First-principles data

Formula; Space group; Method; Result
Fe4SiBi2; No. 140; r2SCAN; "unit-cell volume (28 atoms) 476.3 Å³; volume per atom 17.01 Å³"
ScSbSe2Te; No. 160; LDA; unit-cell volume (hexagonal axes, Z = 3) 389.8 Å³
HoPt2; Fd-3m; optB86b-vdW; volume of the conventional unit cell (24 atoms) 441.6 Å³
α-cristobalite-like carbon dioxide; -; PBEsol; "unit-cell volume 90.37 Å³; number of formula units Z 4; volume per atom 7.531 Å³"
SmNiB4; No. 139; r2SCAN; conventional cell volume (48 atoms) 494.4 Å³
CdCrAlO4; No. 74; PBE+U; volume of the unit cell (Z = 4) 319.5 Å³
LaIr3Pb2; No. 191; optB88-vdW; "cell volume 132.3 Å³; number of atoms in the cell 6"
TlBeF3; No. 189; r2SCAN+rVV10; "unit cell volume 243.6 Å³; number of atoms in the cell 15; volume per atom 16.24 Å³"
D03 Ta3W; -; LDA; unit cell volume (Z = 4) 267.6 Å³
B3 zinc(II) oxide; -; PET-MAD-S 1.6 (machine-learned potential); "volume of the conventional unit cell 94.33 Å³; number of atoms in the cell 8"
wurtzite CdS; P63mc; PBEsol; "unit cell volume 98.45 Å³; number of formula units Z 2"
Th3HgC; Pm-3m; PBEsol; "cell volume V 125.3 Å³; number of formula units Z 1"